Computed values

Within r²SCAN+U, MoO3 (P212121) is found to have a volume of the conventional unit cell of 546.6 Å³, a number of formula units Z of 8 and a volume per atom of 17.08 Å³.
InZr5S8 (C2/m) was studied in r2SCAN, where its volume of the unit cell equals 618.5 Å³, its number of atoms in the cell equals 28 and its volume per atom equals 22.09 Å³.
orthorhombic NbV₃O₈ (Immm) was studied in r²SCAN+U, where its conventional cell volume equals 250.1 Å³ and its number of formula units Z equals 2.
Within r2SCAN, CeReRuB6 (Imm2) is found to have a unit cell volume of 181.8 Å³ and a number of atoms in the cell of 18.
Within PBEsol, tetragonal CoCuAl (I4mm) is found to have a cell volume (6 atoms) of 69.10 Å³.
Within PBEsol, WMo3N4 (P-6m2) is found to have a unit cell volume of 78.82 Å³ and a number of atoms in the cell of 8.
Within SevenNet-0 (machine-learned potential), rhombohedral FeCo₃Ni₃ (R3m) is found to have a cell volume (hexagonal axes, Z = 3) of 221.4 Å³.
Within Stillinger-Weber (force field), Cd2Zn3S4Se (R3m) is found to have a conventional cell volume (hexagonal axes) of 671.0 Å³ and a number of formula units Z of 3.
tetragonal SnS₂ (P4₂/nmc) was studied in PBE+D3(BJ), where its unit cell volume (6 atoms) equals 152.4 Å³.
Within r²SCAN+rVV10, monoclinic Sb₄O₅F₂ (P2₁) is found to have a cell volume V (44 atoms) of 773.1 Å³ and a volume per atom of 17.57 Å³.
Within vdW-DF-C09, cubic GeS (Fm3̄m) is found to have a unit cell volume (Z = 4) of 158.0 Å³.
Within r²SCAN+rVV10, orthorhombic AsTeF (Cmc2₁) is found to have a conventional cell volume (Z = 4) of 273.2 Å³ and a volume per atom of 22.77 Å³.
Ag3AsS3Te (R3m) was studied in PBEsol, where its unit cell volume (hexagonal axes, 24 atoms) equals 770.1 Å³.
hexagonal Bi₂CuAgO₄ (P6̄m2) was studied in LDA, where its cell volume V equals 140.0 Å³ and its number of formula units Z equals 1.
orthorhombic Ba₃SnO (Imma) was studied in MACE-MPA-0 (machine-learned potential), where its unit-cell volume equals 663.2 Å³, its number of atoms in the cell equals 20 and its volume per atom equals 33.16 Å³.
Within r²SCAN+D4, orthorhombic YFeO₃ (Pnma) is found to have a cell volume (20 atoms) of 222.8 Å³ and a volume per atom of 11.14 Å³.
Within LDA, tetragonal Y₂IrAuC (P4/mmm) is found to have a cell volume V of 91.71 Å³ and a number of atoms in the cell of 5.
tetragonal CsPb2Cl5 (I4/mcm) was studied in r²SCAN+rVV10, where its volume of the unit cell (32 atoms) equals 947.5 Å³ and its volume per atom equals 29.61 Å³.
Within r2SCAN, orthorhombic Ti₆InSn (Amm2) is found to have a unit cell volume of 289.9 Å³ and a number of atoms in the cell of 16.
Within HSE06, trigonal RbHgBiBr₆ (P312) is found to have a unit cell volume of 361.6 Å³, a number of atoms in the cell of 9 and a volume per atom of 40.18 Å³.
Ge6SiC3 (Cm) was studied in PET-OMat-S (machine-learned potential), where its unit-cell volume equals 314.3 Å³ and its number of atoms in the cell equals 20.
Within LDA, rock-salt PbSe (Fm3̄m) is found to have a volume of the unit cell (8 atoms) of 220.0 Å³.
Within PBE, cubic VRuSi (F4̄3m) is found to have a volume of the conventional unit cell (12 atoms) of 186.4 Å³ and a volume per atom of 15.53 Å³.
Within optB88-vdW, orthorhombic Ta₂AuAl (Cmm2) is found to have a cell volume (8 atoms) of 138.4 Å³.
Ti3CS (P63mc) was studied in r2SCAN, where its conventional cell volume equals 136.9 Å³ and its number of atoms in the cell equals 10.
Within PBEsol, tetragonal La₂Y₄Sn₃O₂ (I4/mmm) is found to have a cell volume (Z = 2) of 547.9 Å³.
tetragonal NaMn₄Ge₂ (P4/nmm) was studied in r2SCAN, where its cell volume equals 234.6 Å³ and its number of formula units Z equals 2.
triclinic Se₅S₄ (P1) was studied in PBE+D3(BJ), where its volume of the unit cell (Z = 1) equals 212.3 Å³ and its volume per atom equals 23.59 Å³.
cubic Na₂HgTe (Fm3̄m) was studied in r2SCAN, where its unit cell volume equals 438.8 Å³ and its number of formula units Z equals 4.
hexagonal Ca₃La₃CoBi₂ (P6̄2m) was studied in r2SCAN, where its cell volume equals 280.1 Å³ and its number of atoms in the cell equals 9.
tetragonal Ir₂CuNi (I4̄m2) was studied in PET-OMat-S (machine-learned potential), where its unit cell volume (8 atoms) equals 103.8 Å³ and its volume per atom equals 12.97 Å³.
hexagonal W₂MnFe₃ (P6₃/mmc) was studied in r2SCAN, where its unit cell volume (Z = 2) equals 150.6 Å³ and its volume per atom equals 12.55 Å³.